Computed values

## SnAlPd2La (P4/nmm)
DFT-r2SCAN results
volume of the unit cell: 211.9 Å³
number of atoms in the cell: 10

## TaScCl8 (P2)
PBE+D3(BJ) results
cell volume: 264.1 Å³
number of formula units Z: 1

## GaZnNiSr (R3m)
DFT-HSE06 results
unit cell volume (hexagonal axes, 12 atoms): 259.7 Å³
volume per atom: 21.64 Å³

## Ca6La14BeSn7O42 (P1)
DFT-HSE06 results
volume of the unit cell: 996.1 Å³
number of formula units Z: 1
volume per atom: 14.23 Å³

## Tl2MgCaBrCl5 (P1)
DFT-r2SCAN results
remark: doubtful
unit-cell volume: 275.2 Å³
number of atoms in the cell: 10
volume per atom: 27.52 Å³

## Al4CoNb2 (Cm)
DFT-HSE06 results
cell volume V (14 atoms): 217.8 Å³

## BeMgTe2 (Pna2_1)
DFT-HSE06 results
cell volume (16 atoms): 441.0 Å³

## Zn2NiAs2Br2 (P-3m1)
r²SCAN+rVV10 results
cell volume (7 atoms): 153.1 Å³
volume per atom: 21.87 Å³

## brannerite-type ZnV2O6 (C2/m)
DFT-r2SCAN results
unit cell volume (18 atoms): 199.4 Å³

## CSe2 (Pbcn)
HSE06+D3 results
unit cell volume (Z = 4): 408.0 Å³

## AlMn2CrN (P4/mmm)
DFT (LDA) results
conventional cell volume (Z = 2): 102.5 Å³

## WAs (Pnma)
vdW-DF-cx results
cell volume V (Z = 4): 132.6 Å³
volume per atom: 16.57 Å³

## BiYO2S (P3m1)
DFT-r2SCAN results
conventional cell volume: 87.38 Å³
number of formula units Z: 1

## Al5Ga3PAs7 (Cm)
DFT-r2SCAN results
volume of the conventional unit cell: 723.9 Å³
number of formula units Z: 2
volume per atom: 22.62 Å³

## chalcostibite CuSbS2 (Pnma)
r²SCAN+rVV10 results
unit cell volume (16 atoms): 328.6 Å³

## Ag2SiSe3 (Imm2)
DFT (LDA) results
conventional cell volume: 282.0 Å³
number of atoms in the cell: 12